Computed values

Within r2SCAN+rVV10, Ba6AuAs2N [P21/c] is found to have an energy above hull (E_hull) of 80 meV/atom, an energy of cohesion of 3.76 eV atom⁻¹, a DOS at E_F of 0.21 per eV per atom, a bare electronic specific heat coefficient γ of 5.0 mJ/(mol K²), a volumetric mass density of 5.63 g/cm³ and a SOC-corrected formation energy of -0.950 eV atom⁻¹.

Bi2O6C4 [#12] was studied in r2SCAN+rVV10, where its constant-volume heat capacity at 50 K equals 54 J/(mol K), its constant-volume heat capacity at 100 K equals 102 J/(mol K), its constant-volume heat capacity at 200 K equals 157 J/(mol K), its constant-volume heat capacity at 298 K equals 192 J/(mol K), its constant-volume heat capacity at 600 K equals 248 J/(mol K) and its constant-volume heat capacity at 1000 K equals 276 J/(mol K).

Pb2SSe [R-3m] was studied in r2SCAN, where its lowest zone-center optical phonon frequency (negative if imaginary) equals 36.04 cm⁻¹, its directionally averaged linear coefficient of thermal expansion (CTE) at room temperature equals 23.22 ppm/K, its basal-plane linear expansion coefficient α_⊥ at room temperature equals 23.88 ppm/K, its c-axis coefficient of thermal expansion (CTE) at room temperature equals 21.91 ppm/K, its mode-averaged Grüneisen parameter at room temperature equals 2.637 and its C_p at room temperature equals 103.04 J/(mol K).

AlGa2P2N [#8] was studied in PBEsol, where its lowest zone-center optical phonon frequency (negative if imaginary) equals 109.1 cm⁻¹, its directionally averaged linear coefficient of thermal expansion (CTE) at room temperature equals 4.849 ppm/K, its mode-averaged Grüneisen parameter at room temperature equals 0.755, its C_p at room temperature equals 122.64 J/(mol K) and its entropy at 298.15 K equals 133.14 J/(mol K).

Within PBEsol+DMFT, cubic titanium trialuminide (TiAl3) (+0.5% equibiaxial strain in (001)) is found to have a Sommerfeld coefficient γ of 5.932 mJ/(mol K²).

Within r2SCAN, ordered Hf0.25Zr0.75O2 [#2] is found to have a phonon entropy at 50 K of 2.1 J/(mol K), a phonon entropy at 100 K of 10.5 J/(mol K), a phonon entropy at 200 K of 32.1 J/(mol K), a phonon entropy at 298 K of 52.2 J/(mol K), a phonon entropy at 600 K of 96.9 J/(mol K) and a phonon entropy at 1000 K of 133.2 J/(mol K).

Pd3V [#69] was studied in PBEsol+DMFT, where its Sommerfeld coefficient γ equals 16.036 mJ/(mol K²).

Within r2SCAN, Ga2SrGe2 [#62] is found to have an energy above hull (E_hull) of 20 meV/atom, an energy of cohesion of 3.45 eV atom⁻¹, a DOS at E_F of 0.13 per eV per atom, a bare electronic specific heat coefficient γ of 1.60 mJ/(mol K²) and a volumetric mass density of 5.39 g/cm³.

Ir8La3Ca [#160] was studied in r2SCAN, where its energy above hull (E_hull) equals 5 meV/atom, its energy of cohesion equals 6.62 eV atom⁻¹, its DOS at E_F equals 0.82 per eV per atom, its bare electronic specific heat coefficient γ equals 23.2 mJ/(mol K²), its volumetric mass density equals 14.7 g/cm³ and its SOC-corrected formation energy equals -0.717 eV atom⁻¹.

Sn2Pd6Ge [#189] was studied in r2SCAN, where its energy above hull (E_hull) equals 0.0 meV/atom, its energy of cohesion equals 4.44 eV atom⁻¹, its DOS at E_F equals 0.20 per eV per atom, its bare electronic specific heat coefficient γ equals 4.23 mJ/(mol K²), its volumetric mass density equals 10.66 g/cm³ and its SOC-corrected formation energy equals -0.541 eV atom⁻¹.

IrFe7 [#229] was studied in r2SCAN, where its phonon entropy at 50 K equals 10.4 J/(mol K), its phonon entropy at 100 K equals 53.6 J/(mol K), its phonon entropy at 200 K equals 147.2 J/(mol K), its phonon entropy at 298 K equals 216.8 J/(mol K), its phonon entropy at 600 K equals 349.6 J/(mol K) and its phonon entropy at 1000 K equals 450.4 J/(mol K).

Within r2SCAN+rVV10, amorphous germanium-arsenic-selenium (35 at.% Ge, 30 at.% As and 35 at.% Se) (remark: a learned potential made the glass) is found to have a phonon contribution to the entropy at room temperature of 4.61 k_B per atom and an energy of zero-point motion of 28.4 meV/atom.

Co2W [#227] was studied in PBEsol+DMFT, where its Sommerfeld coefficient γ equals 17.280 mJ/(mol K²).

B2 ruthenium aluminide (RuAl) was studied in PBEsol+DMFT, where its Sommerfeld coefficient γ equals 4.594 mJ/(mol K²).

NiEuO3 [#62] was studied in r2SCAN+U, where its energy above hull (E_hull) equals 0.0 meV/atom, its DOS at E_F equals 0.18 per eV per atom, its bare electronic specific heat coefficient γ equals 2.10 mJ/(mol K²) and its volumetric mass density equals 7.91 g/cm³.

The (110) face of IrTaTi2 [#123] (4.4 Å thick film) was studied in PBEsol+DMFT, where its Sommerfeld coefficient γ equals 12.552 mJ/(mol K²).